First-principles data

Task: estimate the r2SCAN meta-GGA result for Zr6AlGaP (P-6).
Answer: density of states N(E) averaged over approximately EF ± 0.2 eV 0.831 states/eV per atom

Q: What does r²SCAN+U give for the (100) tapiolite FeTa2O6 surface (terminated by 2 O over O)?
A: The surface formation energy is 1.2 J/m².

Q: What does MACE-MPA-0 (machine-learned potential) give for Ba2TaPbO6 (P4/mmm)?
A: The bulk modulus K is 114 GPa.

Task: estimate the r²SCAN+rVV10 result for Ta4Co3 (P6/mmm).
Answer: total magnetic moment per atom 0.0 μB/atom

Task: estimate the r2SCAN meta-GGA result for the (111) Ba2TmNbO6 surface (Fm-3m) (terminated by half a plane of Tm over BaO3).
Answer: Tm surface-atom displacement along the outward normal, referenced to the slab center -0.20 Å

Task: estimate the r2SCAN meta-GGA result for La3RhCu2In3 (P-62m).
Answer: L* value 78, CIELAB red-green coordinate a* 1, b* 0.00 and C* 1

Q: What does r²SCAN shifted to the HSE06 gap give for RaZrN2 (P4/nmm)?
A: The calculated absorption edge offset above Eg is 0.14 eV, the photon energy at which the direct absorption coefficient reaches 10 μm⁻¹ is 3.28 eV, the absorption coefficient at 589 nm from direct transitions is 3.0 per μm and the maximum theoretical PV efficiency for a 0.5-micrometer-thick absorber (direct absorption only) is 19.8 %.

Q: What does band alignment in G0W0 (on r²SCAN's bands) give for the (110) LiGaPo2 surface (I-42d)?
A: The surface ionization energy (G0W0) is 5.89 eV and the depth of the G0W0 conduction band minimum below the vacuum level at the most stable surface is 4.21 eV.